Calculations on O₁₉Os₄Sr₇ (space group C2/m, no. 12) with DFT (r2SCAN) yield a vibrational entropy at 50 K of 66 J/(mol K), a vibrational entropy at 100 K of 216 J/(mol K), a vibrational entropy at 200 K of 495 J/(mol K), a vibrational entropy at 298 K of 717 J/(mol K), a vibrational entropy at 600 K of 1176 J/(mol K) and a vibrational entropy at 1000 K of 1545 J/(mol K).
Calculations on a-WIrAu (atomic ratio W:Ir:Au = 50:40:10) with DFT (r2SCAN) (remark: a learned potential made the glass; some cells are partly ordered) yield a DOS at EF of 0.64 per eV per atom and an unrenormalized Sommerfeld coefficient γ of 1.8 ×10⁻⁴ k_B/K per atom.
With DFT (r2SCAN), we obtain for Pd13In9 (space group C2/m) a hull distance of 0.0 meV/atom, a cohesive energy of 3.99 eV atom⁻¹, a density of states at the Fermi energy of 0.36 per eV per atom, a Sommerfeld constant without mass enhancement of 18.5 mJ/(mol K²) and a density of 10.47 g cm⁻³.
With DFT (r2SCAN), we obtain for Co₆La₁₂Sn (space group Im3̄, no. 204) a hull distance of 59 meV/atom, a cohesive energy of 4.26 eV atom⁻¹, a density of states at the Fermi energy of 0.63 per eV per atom, a Sommerfeld constant without mass enhancement of 28.3 mJ/(mol K²), a density of 6.70 g cm⁻³ and an E_form (SOC) of -0.116 eV atom⁻¹.